compound; theory; remark; result
Cu(111) on Mo-ended SrMoO3(001) (cubic perovskite structure); r2SCAN+rVV10; -; "ideal work of separation (W_sep) 1.68 J/m^2; metal–substrate work of adhesion W_a (not exceeding 2σ_metal) 1.68 J/m^2; wetting angle 95 degrees; separation between the metal and substrate slabs 2.43 Å"
CuZn(110) on Si-ended W5Si3(110) (W5Si3 structure); r2SCAN+rVV10; -; "ideal work of separation (W_sep) 2.58 J/m^2; metal–substrate work of adhesion W_a (not exceeding 2σ_metal) 2.58 J/m^2; wetting angle 53 degrees; separation between the metal and substrate slabs 1.66 Å"
fcc Au(111) on monoclinic Ba₂ZnO₃(010); r2SCAN+rVV10; this method failed a lab check: work of separation; separation work 0.66 J/m^2
cubic TaC(100) on cubic V₃Ge(100); r2SCAN+rVV10; -; "separation work 3.05 J/m^2; shortest interatomic distance across the interface 1.94 Å; contact potential difference Φ(film) − Φ(substrate) -0.0314 eV"
rhombohedral Sb₂TeSe₂(0001) on rhombohedral SmSI(0001); r2SCAN+rVV10; -; "separation work 0.20 J/m^2; shortest interatomic distance across the interface 3.82 Å"
orthorhombic Ta₃N₅(001) on trigonal ZrSe₂(0001); r2SCAN+rVV10; -; "separation work 0.48 J/m^2; shortest interatomic distance across the interface 2.93 Å; potential step due to the interface dipole -0.08 eV"
cubic HfB₁₂(111) on hexagonal Ti(0001); r2SCAN+rVV10; -; "separation work 8.73 J/m^2; shortest interatomic distance across the interface 2.31 Å; contact potential difference Φ(film) − Φ(substrate) 1.31 eV"
In(101)–Zr-ended SrZrO₃(101) interface; r2SCAN+rVV10; this method failed a lab check: a work of adhesion's change between two substrates; "ideal work of separation (W_sep) 0.70 J/m^2; metal–substrate work of adhesion W_a (not exceeding 2σ_metal) 0.70 J/m^2"
fcc Pt(100) on B2 HoMg(100); r2SCAN+rVV10; -; "separation work 5.20 J/m^2; shortest interatomic distance across the interface 2.51 Å; contact potential difference Φ(film) − Φ(substrate) 2.79 eV"
tetragonal Nb₅Te₄(100) on cubic TiW(110) [bcc (110)]; r2SCAN+rVV10; -; "separation work 1.30 J/m^2; shortest interatomic distance across the interface 2.66 Å; contact potential difference Φ(film) − Φ(substrate) -0.53 eV"
cubic TaN(100) on fcc Ag(100); r2SCAN+rVV10; -; "separation work 1.59 J/m^2; shortest interatomic distance across the interface 2.53 Å; contact potential difference Φ(film) − Φ(substrate) -1.22 eV"
ferroelectric orthorhombic HfO₂(110) on orthorhombic GeS(001), coincidence cell 2; r2SCAN+rVV10; -; "separation work 1.17 J/m^2; shortest interatomic distance across the interface 1.86 Å; potential step due to the interface dipole -0.756 eV"
orthorhombic Bi₂S₃(100) on cubic YNiBi(110); r2SCAN+rVV10; -; "separation work 1.33 J/m^2; shortest interatomic distance across the interface 2.26 Å"
hexagonal BN(0001) on tetragonal ZrO₂(101); r2SCAN+rVV10; -; "separation work 0.633 J/m^2; shortest interatomic distance across the interface 1.51 Å; potential step due to the interface dipole 0.0750 eV"
Fm-3m TaC(100) on I-42d CuAlTe2(001); r2SCAN+rVV10; this method failed a lab check: work of separation; separation work 0.478 J/m^2
hexagonal TaS₂(0001) on L12 NbIr₃(111); r2SCAN+rVV10; -; "separation work 2.68 J/m^2; shortest interatomic distance across the interface 2.37 Å; contact potential difference Φ(film) − Φ(substrate) 0.657 eV"
Cu₃Au(111)–Si-ended CoSi(111) interface; r2SCAN+rVV10; -; "ideal work of separation (W_sep) 2.94 J/m^2; metal–substrate work of adhesion W_a (not exceeding 2σ_metal) 2.94 J/m^2; wetting angle 36 degrees; separation between the metal and substrate slabs 1.26 Å"
cubic RbCl(110) on cubic SiC₂N₄(110), coincidence cell 2; r2SCAN+rVV10; -; "separation work 0.338 J/m^2; shortest interatomic distance across the interface 2.20 Å; potential step due to the interface dipole -1.56 eV"
rhombohedral RbHoO₂(101̄1) on tetragonal BaTiO₃(110), coincidence cell 2; r2SCAN+rVV10; -; "separation work 1.01 J/m^2; shortest interatomic distance across the interface 1.84 Å; potential step due to the interface dipole -3.17 eV"
orthorhombic Sr₂Si(100) on trirutile MgTa₂O₆(101); r2SCAN+rVV10; -; "separation work 1.03 J/m^2; shortest interatomic distance across the interface 2.38 Å; potential step due to the interface dipole -1.49 eV"
rhombohedral CaSnF₆(011̄2) on cubic ZnSe(110); r2SCAN+rVV10; -; "separation work 0.419 J/m^2; shortest interatomic distance across the interface 2.12 Å; potential step due to the interface dipole -0.815 eV"
tetragonal Mo₅Si₃(100) on orthorhombic SrSi₆N₈(100); r2SCAN+rVV10; this method failed a lab check: work of separation; separation work 2.97 J/m^2
zircon-type HfSiO₄(110) on chalcopyrite AgAlTe₂(110); r2SCAN+rVV10; -; "separation work 0.59 J/m^2; shortest interatomic distance across the interface 1.80 Å; potential step due to the interface dipole -0.19 eV"
tetragonal LaOBr(001) on rhombohedral KNdTe₂(101̄4); r2SCAN+rVV10; -; "separation work 0.247 J/m^2; shortest interatomic distance across the interface 3.38 Å; potential step due to the interface dipole -0.0476 eV"
hexagonal ZnS(0001)A [4H polytype] on rhombohedral CdCl₂(0001); r2SCAN+rVV10; -; "separation work 0.22 J/m^2; shortest interatomic distance across the interface 2.29 Å; potential step due to the interface dipole 0.19 eV"
bcc Li(100) on tetragonal Nb₄O₅(100), coincidence cell 2; r2SCAN+rVV10; -; "separation work 2.62 J/m^2; shortest interatomic distance across the interface 1.84 Å; contact potential difference Φ(film) − Φ(substrate) -1.04 eV"
rhombohedral TiNb₃O₆(101̄1) on cubic GaP(110); r2SCAN+rVV10; -; "separation work 0.92 J/m^2; shortest interatomic distance across the interface 1.97 Å; potential step due to the interface dipole -0.98 eV"
orthorhombic RuB₂(100) on TiSi₂(010) (Cmcm); r2SCAN+rVV10; -; "separation work 3.43 J/m^2; shortest interatomic distance across the interface 2.03 Å; contact potential difference Φ(film) − Φ(substrate) 1.26 eV"
monoclinic Pd₇Se₂(100) on orthorhombic Cu₃Ge(100); r2SCAN+rVV10; -; "separation work 2.54 J/m^2; shortest interatomic distance across the interface 2.40 Å; contact potential difference Φ(film) − Φ(substrate) 0.10 eV"
I-42d CdGeAs2(101) on I-42m Cu2HgSiTe4(001); r2SCAN+rVV10; -; "separation work 0.51 J/m^2; shortest interatomic distance across the interface 2.40 Å; potential step due to the interface dipole -0.10 eV"
hexagonal CrSb(101̄1) on cubic RbMnF₃(100); r2SCAN+rVV10; this method failed a lab check: work of separation; separation work 0.95 J/m^2
monoclinic Zn₃Mo₂O₉(001) on trigonal CaSb₂O₆(101̄1); r2SCAN+rVV10; -; "separation work 1.03 J/m^2; shortest interatomic distance across the interface 1.99 Å; potential step due to the interface dipole -0.25 eV"